First-principles data

holmium oxide chloride (P4/nmm, tetragonal) by r2SCAN => electron Frohlich coupling 2.63, electron polaron binding 113 meV, hole Frohlich coupling 4.43, hole polaron binding 196 meV, hole polaron mass 4.9 m_e
NiBaO2 (Cmcm, orthorhombic), manganese substituting for nickel (MnNi) by r2SCAN with HSE06 band edges => transition level above valence band (+1/0) 1.26 eV, transition level below conduction band (+1/0) 1.42 eV, transition level above valence band (0/-1) 1.92 eV, transition level below conduction band (0/-1) 0.76 eV
defect chalcopyrite manganese selenogallate by r2SCAN => mean phonon frequency (Mn) 161 cm-1, mean phonon frequency (Ga) 175 cm-1, mean phonon frequency (Se) 148 cm-1
YMn4Fe8 (Fmm2) by r2SCAN => calculated band gap 0.00 eV
Bi3Nb12Ta (Pmmm, orthorhombic) by r2SCAN => colour CIELAB (L*) 81, colour CIELAB (a*) 1, colour CIELAB (b*) 1, colour CIELAB (C*) 2
yttrium orthoniobate (I4_1/amd, tetragonal), at 300 K by r2SCAN => frequency below which heat is carried (50%) 76 cm-1, frequency below which heat is carried (90%) 245 cm-1
AgAlSiSe4 (I-4), +2% uniaxial strain along [001] by HISS => calculated band gap 3.38 eV
ScVNO (P4/mmm) by PET-OMat-S (machine-learned potential) => elastic Debye temperature 713.3 K
non-crystalline 75HfO2–18.1Ta2O5–6.9Al2O3 (mol%) by r2SCAN+rVV10 (remark: a learned potential made the glass) => mean Born charge (Al) 3.11 e, mean Born charge (Hf) 5.11 e, mean Born charge (O) -2.43 e, mean Born charge (Ta) 5.73 e
Pu2PdRbS4 (Cmcm, orthorhombic) by HSE06 => calculated gap of one spin 2.22 eV
Pt6Si5(001) contact on SrAu2O4(100) by r2SCAN+rVV10 with HSE06 band edges (remark: this method failed a lab check: a barrier's change between two metals on one substrate) => electron barrier 1.31 eV, hole barrier 1.82 eV
MnCdGe (P4/nmm, tetragonal) by r2SCAN+rVV10 => net moment 0.00 μB/atom
spinel-type dipotassium tetracyanozincate by PBE => bulk modulus 16 GPa
Ba6Sb2PCl3 (C2/m) by r2SCAN+rVV10 => energy above hull 59 meV/atom, cohesive energy 4.15 eV/atom, density 4.41 g/cm³, formation energy with spin-orbit coupling -1.944 eV/atom
Sr2Rh5Sn4 (Fmmm) by r2SCAN => nearest neighbours (Rh–Sn) 2.58 Å, nearest neighbours (Sr–Sn) 3.44 Å
GaLaTe2 (P2_1/m, monoclinic) by r2SCAN+rVV10 => electrons per atom (filled shells, La 5d) 2.0, electrons per atom (filled shells, La 4f) 0.2, band centre from the valence band top (filled shells, La 4f) -1.31 eV, electrons per atom (filled shells, Ga 4s) 1.5, band centre from the valence band top (filled shells, Ga 4s) -4.71 eV, electrons per atom (filled shells, Ga 4p) 1.6